First-principles data

[vdW-DF-C09] In4Se3S (P3m1): calculated widest DOS gap near the Fermi level EF = 0.254 eV, calculated gap between the highest occupied and lowest unoccupied levels = 0.254 eV
[DFT-PBEsol] tetragonal SnHgSe2 (tin mercury selenide) (No. 123): atomic volume = 24.4 Å^3/atom
[r2SCAN+DMFT at 600 K with a fixed double counting] Ti3ZnO (Cmcm): magnetic-ion PDOS normalized to the total DOS at the poorer DMFT gap edge (0 when the gap is absent or determined by a wide band) = 0.00 %
[r2SCAN with HSE06 band edges] monoclinic AgSnO(PO4) (No. 15), vacant silver site (Va_Ag) (remark: further charges may be stable): E_ZPL (electron capture, initial charge 0) = 1.91 eV, relaxation energy E_rel (electron capture, initial charge 0) = 0.97 eV, average phonon energy ⟨ħω⟩ for electron trapping at a defect of charge 0 = 63 meV, HR factor S, lower limit (e⁻ capture, charge state 0) = 15.4, classical activation energy for non-radiative electron capture by a centre of charge 0 = 0.23 eV, luminescence peak if a centre of charge 0 captures an electron radiatively = 0.94 eV
[r2SCAN+rVV10] rhombohedral La7BCl12 (No. 148): La 5d contribution to N(EF) in states per eV per La atom = 0.53, La 4f contribution to N(EF) in states per eV per La atom = 0.061, B 2p contribution to N(EF) in states per eV per B atom = 0.029, Cl 3p contribution to N(EF) in states per eV per Cl atom = 0.020
[SG4] orthorhombic BeCd2O3 (beryllium cadmium oxide) (No. 36), (110)-oriented surface, thickness t = 15.0 Å: calculated Eg = 0.43 eV
[r2SCAN+rVV10] 2H-LaBr2 (No. 194): lanthanum electric field gradient (Vzz) = -0.36 ×10²¹ V/m², lanthanum electric field gradient (EFG) asymmetry parameter = 0.00, magnitude of the La quadrupole coupling constant = 1.81 MHz, frequency of the uppermost La NQR line = 0.388 MHz, bromine electric field gradient (Vzz) = 0.54 ×10²¹ V/m², bromine electric field gradient (EFG) asymmetry parameter = 0.00
[r2SCAN+rVV10] HfSe3(10-1) (P21/m) deposited on Mg3P2O8(011) (P21/c): work of separation per unit area = 0.35 J/m2, shortest distance across the interface = 2.22 Å, interfacial dipole shift = -0.03 eV
[DFT (r2SCAN)] orthorhombic Sc3Al5 intermetallic (No. 62): occupation n_3d per Sc atom = 2.0, occupied Sc 3d band centre relative to EF = -1.55 eV, occupation n_3p per Al atom = 2.3, occupied Al 3p band centre relative to EF = -2.93 eV
[DFT (r2SCAN)] rhombohedral Sr4PdO6 (strontium palladium oxide) (No. 167): oxygen electric field gradient (Vzz) = 12.9 ×10²¹ V/m², oxygen electric field gradient (EFG) asymmetry parameter = 0.15, magnitude of the O quadrupole coupling constant = 7.96 MHz, frequency of the uppermost O NQR line = 2.38 MHz
[r2SCAN+U] orthorhombic MgNi2O4 (magnesium nickel oxide) (No. 63): ρ × λ (worst axis) = 74.6 ×10⁻¹⁶ Ω m², spin polarization of the current = 100 %
[DFT (r2SCAN)] monoclinic Ca2Mn2O2SeS (No. 8), T/K = 300: phonon frequency below which 50% of the heat is carried = 51 cm-1, phonon frequency below which 90% of the heat is carried = 149 cm-1
[DFT (r2SCAN)] CaCu3Ge (Cmcm): Ca 3d contribution to N(EF) in states per eV per Ca atom = 0.46, Cu 3d contribution to N(EF) in states per eV per Cu atom = 0.13, Ge 4s contribution to N(EF) in states per eV per Ge atom = 0.032, Ge 4p contribution to N(EF) in states per eV per Ge atom = 0.60
[DFT (r2SCAN)] trigonal Rb3Y(AsO4)2 (No. 164): occupation n_4p per As atom = 1.2, As 4p-band center vs. VBM (occupied states) = -4.26 eV, occupation n_2p per O atom = 5.0, O 2p-band center vs. VBM (occupied states) = -1.90 eV
[r2SCAN+rVV10] C10H13NO5Rh (P-1): occupation n_2p per N atom = 3.2, N 2p-band center vs. VBM (occupied states) = -5.08 eV, occupation n_1s per H atom = 0.6, H 1s-band center vs. VBM (occupied states) = -6.51 eV, occupation n_4d per Rh atom = 7.6, Rh 4d-band center vs. VBM (occupied states) = -1.66 eV
[r2SCAN+rVV10] orthorhombic FrYbMnSe3 (francium ytterbium manganese selenide) (No. 63): Yb 5d contribution to N(EF) in states per eV per Yb atom = 0.033, Yb 4f contribution to N(EF) in states per eV per Yb atom = 2.21, Mn 3d contribution to N(EF) in states per eV per Mn atom = 0.19, Se 4p contribution to N(EF) in states per eV per Se atom = 0.30
[hybrid DFT (HSE06)] SrSiF6 (R-3), on the lattice of SrGeF6 (remark: doubtful): electron effective mass = 0.62 mₑ
[MACE-MPA-0 (machine-learned potential)] rhombohedral CoNi3 intermetallic (No. 166), (0001) biaxial strain, ε = +2.4%: lowest zone-center optical phonon frequency (negative if imaginary) = 107.1 cm-1
[DFT (r2SCAN)] tetragonal Sc3ZrCo4 intermetallic (No. 123): average atomic basin volume of scandium from Bader analysis = 10.7 Å3, average atomic basin volume of zirconium from Bader analysis = 14.4 Å3, average atomic basin volume of cobalt from Bader analysis = 19.8 Å3
[r2SCAN+rVV10, against HSE06's band edges] monoclinic Zn2RuCl6 (zinc ruthenium chloride) (No. 12), hydrogen interstitial (H_i): defect donor level below the conduction band edge = 2.57 eV, acceptor ionization energy = 1.87 eV, ionization energy of the deepest defect level, measured from the nearer band edge = 1.77 eV, formation energy of H_i⁺ at the VBM = 0.96 eV
[DFT (r2SCAN)] tetragonal Pd9AgBi2 intermetallic (No. 123): C11 = 177 GPa, C12 = 136 GPa, C13 = 131 GPa, C33 = 176 GPa, C44 = 59.4 GPa, C66 = 54.5 GPa
[DFT-PBEsol] AuPb (P21/m), on the lattice of AuSn: DOS within ~0.2 eV of EF = 0.367 states/eV per atom, avg. Fermi velocity vF = 9.635 10⁵ m/s
[r2SCANh+SOC] rhombohedral BaCdSe2O6 (No. 148): calculated Eg = 5.31 eV
[r2SCAN + SOC] monoclinic Ca2CdCl6 (calcium cadmium chloride) (No. 12): energy separation of the spin-split valence bands = 0.00 meV, valence-band linear Rashba/Dresselhaus spin-splitting coefficient = 0.00 eV Å, conduction-band spin splitting = 0.00 meV, CB spin-splitting coefficient α = 0.00 eV Å
[DFT (r2SCAN)] tetragonal Hf4SnGe3Te4 (No. 111): ρ_calc = 8.91 g/cc, energy relative to competing phases = 53 meV atom⁻¹, cohesive energy Ec = 4.81 eV atom⁻¹, DOS at the Fermi level = 0.21 per eV per atom
[r2SCAN+U] monoclinic Na2MnCr2O6 (sodium manganese chromium oxide) (No. 12): effective electron mass at 2° to the [101] direction = 2.9 mₑ, electron effective mass along the b axis = 5.3 mₑ, effective electron mass at 5° to the [10−1] direction = 10 mₑ
[DFT (r2SCAN)] triclinic La5MgIr3O16 (lanthanum magnesium iridium oxide) (No. 2): separation of the two highest valence bands in the VBM spin channel = 0.01 eV
[GW (G0W0 from r2SCAN)] diopside (CaMgSi2O6) (No. 15): calculated Eg = 8.52 eV
[r2SCAN+U] orthorhombic FePdPtScO6 (No. 66): calculated Eg = 0.64 eV
[DFT (r2SCAN)] hexagonal Sr4Au9Al13 intermetallic (No. 187): D(EF) with spin-orbit interaction = 0.34 per eV per atom
[HSE06 + SOC] trigonal La3Ga3Al2SnO14 (No. 150), conduction-band electrons: maximum power factor divided by relaxation time at 300 K = 2.6 ×10¹⁰ W/(m K² s), maximum power factor divided by relaxation time at 600 K = 7.4 ×10¹⁰ W/(m K² s), maximum power factor divided by relaxation time at 900 K = 13 ×10¹⁰ W/(m K² s)
[DFT-PBEsol] Na2AuCoO4 (Amm2), neutral O interstitial, 32-atom cell (remark: not the ground state; doubtful): net spin magnetization integrated over the cell = 8 Bohr magnetons, maximum spin magnetic moment on a single atom = 1.513 Bohr magnetons